formula & space group & functional & remark & result \\
\hline
tetragonal Cs2BrClF2 & I4mm & HSE06 & - & cell volume V (12 atoms) 375.8 Å³ \\
orthorhombic RbCuGeS3 & P2221 & r2SCAN+rVV10 & - & unit-cell volume 261.2 Å³; number of atoms in the cell 12 \\
TaOI2 & C2/m & PBE & - & unit-cell volume 503.8 Å³; number of formula units Z 4 \\
trigonal Ga2AsSb & P3m1 & PBEsol & doubtful & unit cell volume 102.5 Å³; number of formula units Z 1 \\
ferroelectric lithium niobate & R3c & PBEsol & - & volume of the conventional unit cell (hexagonal axes) 315.6 Å³; number of formula units Z 6 \\
Hf2Pt3Al & R-3m & MACE-MPA-0 (machine-learned potential) & - & volume of the unit cell (hexagonal axes, 18 atoms) 306.4 Å³ \\
orthorhombic Al2VO5 & Cmcm & r2SCAN+U & - & volume of the unit cell 321.3 Å³; number of atoms in the cell 32 \\
monoclinic Cs4Na3CaSbTe3 & P21/m & r2SCAN+rVV10 & - & unit cell volume 967.2 Å³; number of formula units Z 2 \\
hexagonal Sc2WC2N & P63/mmc & r2SCAN & - & unit-cell volume (Z = 2) 133.7 Å³ \\
YFeCoSi2 & P4/nmm & r2SCAN & - & volume of the conventional unit cell (10 atoms) 149.8 Å³; volume per atom 14.98 Å³ \\
CsKLaBiSe4 & P2/m & r2SCAN & - & conventional cell volume 271.7 Å³; number of formula units Z 1; volume per atom 33.96 Å³ \\
PbZnF6 & R-3 & r2SCAN & - & unit cell volume (hexagonal axes, 24 atoms) 331.7 Å³; volume per atom 13.82 Å³ \\
tetragonal Cd2GeTe4 & I-4 & r2SCAN+rVV10 & - & unit cell volume 459.3 Å³; number of formula units Z 2; volume per atom 32.81 Å³ \\
tetragonal Zr2As & I4/mmm & r2SCAN & - & cell volume (12 atoms) 236.7 Å³ \\
tetragonal tin selenide & P4/nmm & rev-vdW-DF2 & - & unit-cell volume 110.0 Å³; number of formula units Z 2; volume per atom 27.49 Å³ \\
tetragonal Li2SnWO6 & P4/m & PBEsol & - & unit cell volume 112.4 Å³; number of formula units Z 1 \\
monoclinic Ti2GeNiSi2 & C2 & MACE-MPA-0 (machine-learned potential) & - & unit cell volume (12 atoms) 170.3 Å³ \\
cubic Ag3Zn & Pm-3m & PBEsol & - & unit cell volume 63.96 Å³; number of formula units Z 1 \\
trigonal Sr4Ta2O9 & P-3c1 & r2SCAN+rVV10 & - & cell volume 452.7 Å³; number of atoms in the cell 30; volume per atom 15.09 Å³ \\
monoclinic Cu2ZnSnSeSTe2 & Cm & PBEsol & - & unit cell volume 389.2 Å³; number of formula units Z 2 \\
tetragonal BeV2O6 & P43212 & HSE06 & - & cell volume V (36 atoms) 564.8 Å³ \\
trigonal BiRu2O6 & P-31m & r2SCAN & - & unit cell volume 115.2 Å³; number of formula units Z 1; volume per atom 12.80 Å³ \\
Mg2GdAg & I4/mmm & PBEsol+U & - & unit-cell volume (Z = 2) 171.1 Å³ \\
V2MoAl & Ama2 & optPBE-vdW & - & conventional cell volume (Z = 4) 230.8 Å³ \\
tetragonal Zr4Ti4CuAg3 & I4mm & PBEsol & - & volume of the conventional unit cell (24 atoms) 434.2 Å³; volume per atom 18.09 Å³ \\
tetragonal SrLa2S2H4 & I4/mmm & PBEsol & - & cell volume (18 atoms) 303.7 Å³ \\
orthorhombic Cu2ZnSiS2Se2 & Fmm2 & PBEsol & - & unit cell volume (Z = 4) 614.2 Å³; volume per atom 19.19 Å³ \\
tetragonal NbZrCN & P4/mmm & AM05 & - & conventional cell volume 45.63 Å³; number of formula units Z 1; volume per atom 11.41 Å³ \\
monoclinic C6H4ClNO & P21 & rVV10 & - & unit cell volume 297.3 Å³; number of formula units Z 2; volume per atom 11.43 Å³ \\
cubic Cs2CuInI6 & Fm-3m & MACE-MPA-0+D3(BJ) (machine-learned potential) & - & unit cell volume 1562 Å³; number of atoms in the cell 40 \\
cadmium gallate spinel & - & PET-OMat-S (machine-learned potential) & - & unit cell volume (56 atoms) 671.5 Å³; volume per atom 11.99 Å³ \\
cubic cesium tin bromide & Pm-3m & r2SCAN+rVV10 & - & conventional cell volume (Z = 1) 192.4 Å³ \\